* KFeCl4 (No. 52): r2SCAN+U+rVV10 pressure coefficient of the band gap dE_g/dP -70.5 meV/GPa, calculated volume deformation potential of the band gap a_V 0.99 eV, calculated dE_g^dir/d ln V 0.95 eV, logarithmic volume derivative of the magnetic moment 0.03, bulk modulus 14.1 GPa
* Ti5S8 (No. 8): r2SCAN+rVV10 logarithmic volume derivative of the magnetic moment 3.64, bulk modulus 49.0 GPa
* Zr2NbB6 (No. 191): DFT-r2SCAN Zr 4d electron count per atom (filled states) 3.0, occupied Zr 4d band center relative to the Fermi level -3.99 eV, Nb 4d electron count per atom (filled states) 4.1, occupied Nb 4d band center relative to the Fermi level -4.49 eV, B 2p electron count per atom (filled states) 2.5, occupied B 2p band center relative to the Fermi level -5.42 eV
* BaAl3Si (I4mm): DFT-r2SCAN minimum Al–Si interatomic distance 2.63 Å, minimum Ba–Al interatomic distance 3.49 Å